Calculated properties

| Formula | Space group | System | Method | Remark | Result |
|---|---|---|---|---|---|
| TaCu3Se2Te2 | No. 35 | - | PET-OMAD-S (machine-learned potential) | - | lowest optical phonon at the zone centre (negative if imaginary) 62.67 cm⁻¹; mean linear thermal expansion coefficient at 300 K 10.86 10⁻⁶/K; mean Grüneisen parameter at 300 K 0.691; heat capacity at constant pressure at 300 K 192.00 J/(mol K); entropy at 298.15 K 308.00 J/(mol K) |
| Hf-Pd-Pt compound Hf2Pd3Pt | No. 99 | - | r²SCAN | - | energy above hull 86 meV/atom; cohesive energy 6.03 eV/atom; states at Fermi level 0.57 per eV per atom; unenhanced Sommerfeld coefficient 7.98 mJ/(mol K²); density 14.25 g/cm³; formation energy with spin-orbit coupling -0.901 eV/atom |
| amorphous W70Si20P10 | - | - | r²SCAN | a learned potential made the glass | states at Fermi level 0.53 per eV per atom; bare Sommerfeld coefficient 1.4 ×10⁻⁴ k_B/K per atom |
| sodium palladium chloride Na2PdCl5 | No. 63 | - | r2SCAN+rVV10 | - | energy above hull 40 meV/atom; cohesive energy 3.03 eV/atom; states at Fermi level 0.08 per eV per atom; unenhanced Sommerfeld coefficient 1.44 mJ/(mol K²); density 2.74 g/cm³ |
| CuAu-I ordered InGaAs2 | P-4m2 | - | r2SCAN+rVV10 | - | isochoric heat capacity (50 K) 32.0 J/(mol K); isochoric heat capacity (100 K) 63.6 J/(mol K); isochoric heat capacity (200 K) 87.6 J/(mol K); isochoric heat capacity (298 K) 94.0 J/(mol K); isochoric heat capacity (600 K) 98.4 J/(mol K); isochoric heat capacity (1000 K) 99.2 J/(mol K) |
| MgTaTeO6 | P-31c | - | r²SCAN | - | energy above hull 220 meV/atom; cohesive energy 5.34 eV/atom; states at Fermi level 0.07 per eV per atom; unenhanced Sommerfeld coefficient 1.44 mJ/(mol K²); density 6.58 g/cm³; formation energy with spin-orbit coupling -2.112 eV/atom |
| scandium indium oxide Sc3InO | No. 74 | - | r²SCAN | - | energy above hull 63 meV/atom; cohesive energy 5.01 eV/atom; states at Fermi level 0.46 per eV per atom; unenhanced Sommerfeld coefficient 5.45 mJ/(mol K²); density 4.92 g/cm³ |
| Mg-Sc-Ni compound MgSc3Ni2 | No. 123 | (110) surface, thickness t = 4.4 Å | PBEsol+DMFT | - | electronic heat capacity coefficient γ 11.106 mJ/(mol K²) |
| Ca5SSe4 | No. 71 | - | GGA-PBEsol | - | lowest optical phonon at the zone centre (negative if imaginary) 78.62 cm⁻¹; mean linear thermal expansion coefficient at 300 K 14.35 10⁻⁶/K; mean Grüneisen parameter at 300 K 1.457; heat capacity at constant pressure at 300 K 240.9 J/(mol K); entropy at 298.15 K 338.1 J/(mol K); mean electronic relative permittivity 5.720 |
| Hf-Ir-Al compound HfIrAl | No. 63 | - | r²SCAN | - | energy above hull 15 meV/atom; cohesive energy 6.69 eV/atom; states at Fermi level 0.42 per eV per atom; unenhanced Sommerfeld coefficient 2.97 mJ/(mol K²); density 12.95 g/cm³; formation energy with spin-orbit coupling -1.005 eV/atom |
| amorphous Ni68Ti12Ta11N9 | - | - | r²SCAN | a learned potential made the glass | states at Fermi level 0.75 per eV per atom; bare Sommerfeld coefficient 2.2 ×10⁻⁴ k_B/K per atom |
| tantalum manganese silicide TaMnSi2 | No. 65 | - | PET-OMat, harmonic, on a structure that the potential relaxed and DFT didn't | - | ratio of the lowest phonon gap's upper edge to its lower (1 if there is no gap) by a learned potential 1; zero-point energy by a learned potential 47.4 meV per atom; vibrational entropy at 298 K by a learned potential 98.4 J/(mol K) |
| Co-Sn compound CoSn | No. 221 | - | PBEsol+DMFT | - | electronic heat capacity coefficient γ 8.736 mJ/(mol K²) |
| VNiGe | P21/m | (001) surface, 6.7 Å film | PBEsol+DMFT | - | electronic heat capacity coefficient γ 7.296 mJ/(mol K²) |
| Sc2Na2Sb2O | No. 139 | - | r²SCAN | - | energy above hull 20 meV/atom; cohesive energy 4.14 eV/atom; states at Fermi level 0.05 per eV per atom; unenhanced Sommerfeld coefficient 0.77 mJ/(mol K²); density 4.16 g/cm³; formation energy with spin-orbit coupling -1.546 eV/atom |
| Co-Rh compound CoRh2 | No. 71 | double counting: fixed, bands: pbesol, kelvin: 600 | PBEsol+DMFT at 600 K with a fixed double counting | - | magnetic ions' share of the states at the poorer edge of the gap by DMFT, taken as 0 if there is no gap or a wide band sets it 0.00 %; electronic heat capacity coefficient by DMFT 22.89 mJ/(mol K²) |
| Mn-Ru-Rh-Al compound MnRuRhAl | No. 216 | - | r²SCAN | - | energy above hull 8 meV/atom; cohesive energy 5.30 eV/atom; states at Fermi level 0.47 per eV per atom; unenhanced Sommerfeld coefficient 4.44 mJ/(mol K²); density 8.87 g/cm³ |
| Zr4GeC2Bi | No. 187 | - | r²SCAN | - | energy above hull 72 meV/atom; cohesive energy 6.34 eV/atom; states at Fermi level 0.45 per eV per atom; unenhanced Sommerfeld coefficient 8.40 mJ/(mol K²); density 7.87 g/cm³; formation energy with spin-orbit coupling -0.808 eV/atom |
| lanthanum yttrium scandium telluride LaY2ScTe4 | No. 10 | - | r2SCAN+rVV10 | - | energy above hull 68 meV/atom; cohesive energy 4.92 eV/atom; states at Fermi level 0.66 per eV per atom; unenhanced Sommerfeld coefficient 12.40 mJ/(mol K²); density 6.18 g/cm³; formation energy with spin-orbit coupling -1.514 eV/atom |
| Mg-Ni compound MgNi | No. 194 | (10-10) surface, thickness t = 4.3 Å | PBEsol+DMFT | - | electronic heat capacity coefficient γ 5.024 mJ/(mol K²) |
| HfNiRhAu | Pmmm | - | r²SCAN | - | energy above hull 0.0 meV/atom; cohesive energy 5.61 eV/atom; states at Fermi level 0.14 per eV per atom; unenhanced Sommerfeld coefficient 1.32 mJ/(mol K²); density 14.78 g/cm³; formation energy with spin-orbit coupling -0.666 eV/atom |
| pyrochlore Sc2Mn2O7 | - | - | r2SCAN+U | - | vibrational entropy (50 K) 8 J/(mol K); vibrational entropy (100 K) 35 J/(mol K); vibrational entropy (200 K) 108 J/(mol K); vibrational entropy (298 K) 178 J/(mol K); vibrational entropy (600 K) 338 J/(mol K); vibrational entropy (1000 K) 470 J/(mol K) |
| WMoCr2 | P4/mmm | - | r²SCAN | - | energy above hull 168 meV/atom; cohesive energy 4.98 eV/atom; states at Fermi level 0.46 per eV per atom; unenhanced Sommerfeld coefficient 4.32 mJ/(mol K²); density 11.69 g/cm³; formation energy with spin-orbit coupling 0.167 eV/atom |
| hafnium titanium arsenide HfTiAs | No. 129 | - | r²SCAN | - | energy above hull 8 meV/atom; cohesive energy 5.63 eV/atom; states at Fermi level 0.49 per eV per atom; unenhanced Sommerfeld coefficient 3.45 mJ/(mol K²); density 9.68 g/cm³; formation energy with spin-orbit coupling -0.988 eV/atom |